DFT results

r²SCAN gives the vacancy–Zn complex (VAs–ZnGa) in zinc-blende GaAs (F-43m) (remark: the host may rearrange around Zn_Ga–v_As(-2)) a metastable transition level ε(−/2−) measured from the VBM of 0.88 eV.
r²SCAN predicts that SrMg4Pd2 (P42/mnm) has an elastic shear modulus of 22.7 GPa, a Young's modulus of 59.8 GPa, a Poisson ratio of 0.32, a volumetric mass density of 4.31 g cm⁻³, a K of 54.0 GPa and an A^U of 0.28.
r²SCAN+rVV10 predicts that the (100) surface plane of CaMg2Cu4 (I4/mmm) (film thickness 6.6 Å) (remark: doubtful: it includes the strain energy of another functional's geometry) has an E_surf of 1.39 J m-2.
a hydrogen-like model (on r²SCAN+rVV10's band mass) gives interstitial Li in In7AlSb8 (F-43m) (remark: a hydrogen-like estimate) a donor ionization energy of 0.00 eV and an energy separation between the deepest defect level and the nearest band edge of 0.00 eV.
HSE06 predicts that C on O's site next to Y on Hf's site in monoclinic HfO2 (P21/c) has a metastable transition level ε(4+/3+) measured from the VBM of 1.77 eV, a metastable transition level ε(4+/3+) measured down from the CBM of 3.91 eV, a metastable transition level ε(2+/+) measured from the VBM of 3.28 eV, a metastable transition level ε(2+/+) measured down from the CBM of 2.41 eV, a metastable transition level ε(+/0) measured from the VBM of 2.95 eV and a metastable transition level ε(+/0) measured down from the CBM of 2.73 eV.
r²SCAN gives Mg2Rh12As7 (P-6) a Rh 4d partial density of states at the Fermi level per eV per Rh atom of 0.62, an As 4s partial density of states at the Fermi level per eV per As atom of 0.048 and an As 4p partial density of states at the Fermi level per eV per As atom of 0.21.
r²SCAN gives ordered YAu2Ga0.5Al1.5 (P-4m2) (remark: metallic, and in good metals electrons carry most of the heat) a B/G of 3.00, a compressional wave velocity of 4.13 km/s, a transverse wave speed cT of 1.98 km/s, a mean sound velocity vm of 2.23 km/s, a ΘD of 247 K and a minimum lattice thermal conductivity of 0.62 W/m-K.
r²SCAN gives MoO (Pm-3m) a net spin moment of 0.00 μB/atom.
r²SCAN+SOC gives CoAlF6 (R-3) a net spin moment of 0.50 μB/atom.
PBEsol predicts that ordered PbSe0.8Te0.2 (I4/m) has a hole effective mass (harmonic mean over directions) of 0.122 m₀.
r²SCAN+D3(BJ) predicts that NaCl-type CuO has a unit-cell parameter a of 4.169 angstrom, a volumetric mass density of 7.292 g cm⁻³, a mean distance to the closest neighbouring atom of 2.084 angstrom and a mean Cu–neighbor distance (6 nearest neighbors) of 2.084 angstrom. Experiment gives CuO (monoclinic, C2/c) a density of 6.4 g/cm³ (298 K).
r²SCAN predicts that the (112) surface of W4B3 (C2/m) has an E_surf of 2.82 J m-2.
r²SCAN predicts that K2Be2Si3O9 (P2_1/c) has a net spin moment of 0.00 μB/atom.
r²SCAN predicts that Sc4Ni2In3Si (Amm2) has a theoretical E_gap of 0.00 eV.
r²SCAN gives La5MgZn6 (Immm) a plasma frequency of 2.64 eV, a r.m.s. Fermi speed of 3.05 ×10⁵ m/s, a figure of merit ρ0λ of 24.7 ×10⁻¹⁶ Ω m², a minimum plasma frequency of 2.39 eV, a max. plasma freq. of 2.79 eV and a ρ0λ along the best axis of 21.4 ×10⁻¹⁶ Ω m².
HSE06 predicts that Na2U3Se8 (C2/m) has a theoretical Eg^dir of 1.22 eV.
r²SCAN+U predicts that Li2CoAlO4 (C2/m) has an energy separation ΔE to the next valence band of 0.23 eV.
r²SCAN+rVV10 shifted to the HSE06 gap predicts that NaICl3 (C2/m) has a theoretical optical absorption onset relative to Eg of 0.15 eV, a direct absorption edge (α = 10 μm⁻¹) of 2.18 eV and an ideal solar cell efficiency η (thickness L = 0.5 μm, direct absorption) of 19.5 %.
r²SCAN gives Ir2Si (Pnma) (300 K) (remark: metallic, and in good metals electrons carry most of the heat; the lattice part leaves out scattering by electrons, so may be too high) an electronic part of the thermal conductivity at room temperature derived from the electrical resistivity via the W–F law of 16 W/m-K, a κ_lat of 5.9 W/m-K, an isotopically pure κph of 5.9 W/m-K, a lattice thermal conductivity including grain-boundary scattering (100 nm grains) of 4.3 W/m-K, a lattice thermal diffusivity of 2.1 mm²/s, a CV per unit volume of 2.81 MJ/(m³ K) and an anharmonic linewidth/frequency (heat-capacity-weighted, %) of 1.5.
rVV10 gives CCl3F3Si (C2/m) (at 6 GPa) a lowest zone-centre optic mode frequency (negative when imaginary) of -29.76 cm-1.
r²SCAN+U+rVV10 predicts that Cu2PuBr8 (C2/m) has a Js of 0.14 T.
r²SCAN gives Zr4Re2N (Fd-3m) an elastic shear modulus of 82.9 GPa, a Young's modulus of 218 GPa, a Poisson ratio of 0.31, a volumetric mass density of 10.4 g cm⁻³, a K of 194 GPa and an A^U of 0.00.
r²SCAN, for the best-conducting or the mean polarisation gives ordered Ta0.5Nb0.5 (Pm-3m) (remark: above a zero of ε1 at 2.08 eV that is too damped to count) a ħω_p of the lowest plasmon (most conductive polarisation or polarisation average) of 11.30 eV.
r²SCAN+rVV10 gives FeTaTe3 (P2_1/m) an exfoliation energy per unit area of 20.5 meV/Å^2, an E_exf per atom of 79 meV atom⁻¹, a monolayer ionization potential of 4.70 eV and a monolayer electron affinity of 4.64 eV.
EAM (force field) gives Ru (Fm-3m) a Hill shear modulus of 208.9 GPa, an isotropic Young's modulus in the Voigt–Reuss–Hill (VRH) scheme of 516.4 GPa, an elastic tensor component C11 of 559.3 GPa, an elastic tensor component C12 of 209.7 GPa, an elastic tensor component C44 of 235.3 GPa and a ν_VRH of 0.236. In experiments on Ru (P63/mmc), the Young's modulus is 414 GPa (static). In experiments on Ru (hcp, P63/mmc), the Poisson's ratio is 0.25. In experiments on Ru (hexagonal, P63/mmc), the shear modulus is 170 GPa (293 K).
r²SCAN gives Pd4Ag3Au (I4/mmm) a bare Drude plasma energy of 6.28 eV, a −ε′/ε″ (633 nm) of 0.45, a solar energy absorption of an opaque layer of 35 %, a visible transmittance T_vis at a film thickness of 10 nm of 32 %, a spectral width of the indefinite-permittivity range of 0.00 eV and an average interband dielectric loss factor ε″ over the 800–2500 nm band of 21.
r²SCAN gives Zr4Ni2S (C2/m) a 44 component of the elastic stiffness tensor in Voigt notation of 40.3 GPa, a 55 component of the elastic stiffness tensor in Voigt notation of 61.7 GPa, a 66 component of the elastic stiffness tensor in Voigt notation of 76.5 GPa, a 15 component of the elastic stiffness tensor in Voigt notation of -3.2 GPa, a 25 component of the elastic stiffness tensor in Voigt notation of 11.7 GPa and a 35 component of the elastic stiffness tensor in Voigt notation of 0.7 GPa.
HSE06 gives the Ga–B complex (Ga_i–B_Ga) in alpha-GaN a pairing energy for B_Ga^{0} + Ga_i^{+} → (B_Ga-Ga_i)^{+} (energy released on pairing) of 3.51 eV and a pairing energy for B_Ga^{0} + Ga_i^{+} + e⁻ → (B_Ga-Ga_i)^{0} (energy released on pairing) of 3.66 eV.
r²SCAN predicts that ferroelectric LiNbO3 (R3c) (remark: signs depend on the cell's orientation) has a r33 of 26.2 pm/V, a r51 of 16.8 pm/V, a r13 of 9.07 pm/V and a r22 of 5.20 pm/V.
r²SCAN gives Sc4MgPdGa2 (R-3m) a Vzz(Mg) of -0.51 ×10²¹ V/m², a quadrupole asymmetry parameter for magnesium of 0.00, an absolute value of eQV_zz/h at the magnesium nucleus of 2.45 MHz, a highest NQR transition frequency for Mg of 0.736 MHz, a Vzz(Pd) of 5.52 ×10²¹ V/m² and a quadrupole asymmetry parameter for palladium of 0.00.
r²SCAN predicts that Ti4Mo2Al3 (C2/m) has an average interband dielectric loss factor ε″ over the 800–2500 nm band of 41.
r²SCAN gives La4NiIr3 (Pmm2) an imaginary dielectric function ε2 (interband only) at 3 eV of 16 and an imaginary dielectric function ε2 (interband only) at 5 eV of 8.4.